Computed values

r2SCAN run on CaAgGa3 (space group Cmcm) finished: interband ε2 (0.5 eV) = 65, interband ε2 (0.75 eV) = 49, interband ε2 (1 eV) = 37, interband ε2 (1.25 eV) = 29, interband ε2 (1.5 eV) = 22, interband ε2 (2 eV) = 16
PET-OMat-S (machine-learned potential) run on Ta2ZrWC3 (space group R3m) finished: lowest optical phonon at the zone centre (negative if imaginary) = 47.90 cm⁻¹
r2SCAN run on VPdAu (space group I4mm) finished: mean field temperature = 808 K, Curie Weiss temperature = -1110 K, magnon bandwidth = 256 meV, fastest magnon speed = 89 km/s
PET-OMat-S (machine-learned potential) run on ScTaPd6 (space group Cmmm) finished: shear modulus (Hill average) = 85.99 GPa, Young's modulus (Hill average) = 219.5 GPa, highest zone-centre vibration of the computed cell = 218.2 cm⁻¹, energy relative to the P4/mmm order = -4.037 meV/atom, Poisson's ratio (Hill average) = 0.276, longitudinal speed of sound in a polycrystal = 4.934 km/s
r2SCAN with HSE06 band edges run on Na6CdCl8 (space group Fm-3m), Cd_{Na} center finished: zero phonon line (hole capture at charge 0) = 4.43 eV, relaxation energy (hole capture at charge 0) = 1.57 eV, mean phonon energy (hole capture at charge 0) = 23 meV, lower bound on the Huang Rhys factor (hole capture at charge 0) = 67.2, classical barrier to nonradiative capture (hole capture at charge 0) = 1.29 eV, emission peak if radiative (hole capture at charge 0) = 2.85 eV
r2SCAN+rVV10 run on AlTaNi2 (space group P4/mmm) finished: volume = 12.7 Å³ per atom
PBEsol run on Be12SiB6 (space group P3m1), wavelength: 633, thickness: 10 finished: redness a* = 12, yellowness b* = -7, chroma C* = 14, share of sunlight that a flat surface absorbs = 51 %, transmittance of daylight through a film 10 nm thick = 68 %, width of the hyperbolic range of photon energy = 0.00 eV
r2SCAN+rVV10 run on BaYAgSe3 (space group P21/m), (10-1) surface, ending in Ba over Se finished: outer atoms move out from slab middle (Ba) = -0.44 Å
HSE03 run on TaNbGe (space group Pnma), (001) facet, 16.9 Å thick film finished: calculated band gap = 0.00 eV
r2SCAN run on La3Pd7Ge4 (space group C2/m) finished: density = 8.97 g/cm³, energy above competing phases = 34 meV/atom, cohesive energy = 4.85 eV/atom, states at Fermi level = 0.48 per eV per atom
HSE06 run on InAlSb2 (space group R3m) (remark: without LO-TO splitting) finished: highest zone-center phonon frequency = 322 cm⁻¹
r2SCAN+rVV10 and r2SCAN run on C2H8NNaO6P2 (space group P-1) finished: strongest infrared line = 2782 cm-1, strongest infrared line's intensity = 4456 km/mol, total infrared intensity = 16625 km/mol, highest polar longitudinal frequency = 3273 cm-1
r2SCAN shifted to the HSE06 gap run on Ba3Ga3N5 (space group P-1) finished: calculated onset above band gap = 0.31 eV, onset of direct absorption at 10 per μm = 3.42 eV, direct absorption at 589 nm = 0.00 per μm, efficiency of an ideal solar cell 0.5 μm thick by direct absorption = 10.0 %
r2SCAN+U run on CaV4O6 (space group P21/m) finished: energy of a vacancy of O in a face = 4.92 eV
r2SCAN run on Ca2Mg5As3N2 (space group I4/mmm) finished: unscreened plasma energy of free electrons = 2.22 eV, least unscreened plasma energy over polarisations = 1.59 eV, lowest plasmon = 14.83 eV, sunlight absorbed by an opaque piece = 73 %, daylight through a 10 nm film = 85 %, width of hyperbolic range = 0.00 eV
r2SCAN run on LiGe2N3 (space group Cmc21) (remark: without LO-TO splitting) finished: highest zone-center phonon frequency = 880 cm⁻¹
r2SCAN+rVV10 run on Sc5Bi4Te (space group I4/m), (310) surface, ending in Sc5Bi4Te over Sc5Bi4Te finished: tensile surface stress averaged over directions = 1.5 N/m
r2SCAN run on Ta2SeS2 (space group P21/m) finished: electrons per atom (filled shells, Ta 5d) = 4.0, band centre from the Fermi level (filled shells, Ta 5d) = -3.39 eV, electrons per atom (filled shells, Se 4p) = 4.5, band centre from the Fermi level (filled shells, Se 4p) = -4.45 eV, electrons per atom (filled shells, S 3p) = 4.4, band centre from the Fermi level (filled shells, S 3p) = -4.57 eV
r2SCAN run on Y2ScZn (space group P4mm) finished: plasma frequency = 2.17 eV, rms Fermi velocity = 2.32 ×10⁵ m/s, resistivity times mean free path = 25.7 ×10⁻¹⁶ Ω m², lowest plasma frequency = 1.31 eV, highest plasma frequency = 2.49 eV, resistivity times mean free path along best axis = 19.7 ×10⁻¹⁶ Ω m²
r2SCAN+rVV10 run on neptunium diantimonide (NpSb2) (space group Cmce) finished: volume = 28.2 Å³ per atom
r2SCAN+rVV10 run on Ag3AsS4 (010) [Pmn21] deposited on SnSe2 (0001) [P-3m1] finished: work of separation = 0.29 J/m², shortest distance across = 2.91 Å, interface dipole = 0.40 eV
r2SCAN + SOC run on Hg2CdGeF6 (space group C2/m) finished: valence spin splitting = 0.00 meV, valence spin splitting coefficient α = 0.00 eV Å, conduction spin splitting = 0.00 meV, conduction spin splitting coefficient α = 0.00 eV Å
r2SCAN+rVV10 run on BaGdAgS3 (space group Cmcm), temperature: 300 K finished: median speed (heat carriers along the worst direction) = 1.5 km/s, median lifetime (heat carriers along the worst direction) = 15 ps
r2SCAN+rVV10 run on CdB12H12 (space group Cc) finished: energy above hull = 0.0 meV/atom, cohesive energy = 4.37 eV/atom, density = 1.91 g/cm³